First-principles data

Ca2GeO4 (space group Fddd), B substituting for Ge, 1 in 4 by PBEsol => calculated largest gap near E$_F$ 3.241 eV, calculated E$_{gap}$ (HOMO-LUMO) 0.068 eV
SnSi$_5$C$_6$ (space group R3, rhombohedral), C-site P (P$_{\mathrm{C}}$) (site 2 of 4), site fraction 1/24 by PBEsol+D3 => calculated largest gap near E$_F$ 2.104 eV, calculated E$_{gap}$ (HOMO-LUMO) 0.000 eV
Ag$_2$O$_3$ (space group Fdd2, orthorhombic), Ag-site Ir (Ir$_{\mathrm{Ag}}$), site fraction 1/12 by HSE06 (remark: doubtful: it relaxed to a cell whose proportions differ from the given one's by over 8%) => calculated largest gap near E$_F$ 0.879 eV, calculated E$_{gap}$ (HOMO-LUMO) 0.879 eV
In3AlO6 (space group R-3), Cd substituting for Al (site 1 of 2), 1 in 4 by DD-r2SCANH => calculated largest gap near E$_F$ 2.634 eV, calculated E$_{gap}$ (HOMO-LUMO) 0.000 eV, net spin magnetic moment per cell 1 Bohr magnetons, largest atomic spin magnetic moment 0.116 Bohr magnetons
InCd$_2$SbO$_6$ (space group R3, rhombohedral), Cd-site Zn (Zn$_{\mathrm{Cd}}$) (3-fold site), site fraction 1/6 by GW (G₀W₀@PBE) => calculated largest gap near E$_F$ 1.954 eV, calculated E$_{gap}$ (HOMO-LUMO) 1.954 eV
IrTe$_6$I$_3$ (space group R$\bar{3}$c, rhombohedral), Ir-site Ru (Ru$_{\mathrm{Ir}}$), site fraction 1/4 by rev-vdW-DF2 => calculated largest gap near E$_F$ 0.625 eV, calculated E$_{gap}$ (HOMO-LUMO) 0.000 eV
Ca2B2SiO7 (space group P-421m) by HSE06 => calculated largest gap near E$_F$ 7.678 eV, calculated E$_{gap}$ (HOMO-LUMO) 7.678 eV